Simulation summary

formula & symmetry & method & result \\
\hline
Sc5Au3 & P6_3/mcm & r²SCAN & Sc 3d electron count per atom (filled states) 1.9; occupied Sc 3d band centre relative to EF -1.64 eV; Au 5d electron count per atom (filled states) 9.5; occupied Au 5d band centre relative to EF -5.31 eV \\
ScZr2AgN & P4/mmm & r²SCAN & Sc 3d electron count per atom (filled states) 1.8; occupied Sc 3d band centre relative to EF -1.88 eV; Zr 4d electron count per atom (filled states) 2.9; occupied Zr 4d band centre relative to EF -1.99 eV; Ag 4d electron count per atom (filled states) 9.7; occupied Ag 4d band centre relative to EF -4.85 eV \\
La5Pd2Bi & I4/mcm & r²SCAN & Bi 6s electron count per atom (filled states) 1.6; occupied Bi 6s band centre relative to EF -11.06 eV; Bi 6p electron count per atom (filled states) 3.6; occupied Bi 6p band centre relative to EF -2.67 eV \\
orthorhombic Dy2TiO5 & - & r²SCAN & Dy 5d electron count per atom (filled states) 1.2; normalized first moment of the occupied Dy 5d projected density of states about the VBM -2.40 eV; Ti 3d electron count per atom (filled states) 2.0; normalized first moment of the occupied Ti 3d projected density of states about the VBM -2.98 eV; O 2p electron count per atom (filled states) 4.9; normalized first moment of the occupied O 2p projected density of states about the VBM -1.89 eV \\
Np2ONS & P3m1 & r²SCAN & N 2p electron count per atom (filled states) 3.8; normalized first moment of the occupied N 2p projected density of states about the VBM -3.31 eV; S 3p electron count per atom (filled states) 4.5; normalized first moment of the occupied S 3p projected density of states about the VBM -3.67 eV \\
IrZnSn4 & C2/m & r²SCAN & Sn 5p electron count per atom (filled states) 2.6; occupied Sn 5p band centre relative to EF -4.06 eV \\
BiNb4Se8 & Imm2 & r²SCAN & Bi 6s electron count per atom (filled states) 1.9; occupied Bi 6s band centre relative to EF -11.11 eV; Bi 6p electron count per atom (filled states) 2.4; Nb 4d electron count per atom (filled states) 4.1; occupied Nb 4d band centre relative to EF -2.65 eV; Se 4p electron count per atom (filled states) 4.4 \\
U2PuN3 & Immm & r²SCAN & Pu 5f electron count per atom (filled states) 5.1; occupied Pu 5f band centre relative to EF -1.05 eV; N 2p electron count per atom (filled states) 3.7; occupied N 2p band centre relative to EF -3.65 eV \\
Zr4CuGe & I422 & r²SCAN & Zr 4d electron count per atom (filled states) 3.1; occupied Zr 4d band centre relative to EF -1.36 eV; Cu 3d electron count per atom (filled states) 9.6; occupied Cu 3d band centre relative to EF -3.50 eV; Ge 4s electron count per atom (filled states) 1.3; occupied Ge 4s band centre relative to EF -8.90 eV \\
NaBiZn2F8 & Cmmm & r²SCAN & Bi 6s electron count per atom (filled states) 1.9; normalized first moment of the occupied Bi 6s projected density of states about the VBM -7.42 eV; Bi 6p electron count per atom (filled states) 0.9; normalized first moment of the occupied Bi 6p projected density of states about the VBM -4.48 eV; Zn 3d electron count per atom (filled states) 10; normalized first moment of the occupied Zn 3d projected density of states about the VBM -3.48 eV \\
Cs3K3CdCl8 & R-3m & r²SCAN+rVV10 & Cl 3p electron count per atom (filled states) 5.8; normalized first moment of the occupied Cl 3p projected density of states about the VBM -0.62 eV \\
Zr3Pd2Zn4 & Cccm & r²SCAN & Zr 4d electron count per atom (filled states) 3.4; occupied Zr 4d band centre relative to EF -2.08 eV; Pd 4d electron count per atom (filled states) 9.3; occupied Pd 4d band centre relative to EF -3.48 eV; Zn 3d electron count per atom (filled states) 9.9; occupied Zn 3d band centre relative to EF -7.52 eV \\